B2 nickel monoaluminide (Pm3̄m); r2SCAN+rVV10; unit-cell volume 23.32 Å³; number of atoms in the cell 2
In3Al2N2Sb3 (R3m); DFT (r2SCAN); unit-cell volume (hexagonal axes, 30 atoms) 728.9 Å³
Ag2 Co1 Cu1 (Pmm2); DFT-PBEsol; unit-cell volume 55.79 Å³; number of atoms in the cell 4
Pt1 Te1 (R3̄m); rev-vdW-DF2; unit-cell volume (hexagonal axes) 278.1 Å³; number of atoms in the cell 12
H4 In1 Rb1 (I4₁/a); DFT-PBEsol; unit-cell volume 424.8 Å³; number of formula units Z 4
Ag1 Au1 Zn6 (R3̄m); DFT-PBE; unit-cell volume (hexagonal axes, Z = 3) 374.5 Å³
Cr2 Mn1 Re2 (I4/mmm); DFT-PBE; unit-cell volume (Z = 2) 130.8 Å³; volume per atom 13.08 Å³
Br1 Cl2 Cs1 Sr1 (P4/mbm); r2SCAN+rVV10; unit-cell volume 731.2 Å³; number of formula units Z 4; volume per atom 36.56 Å³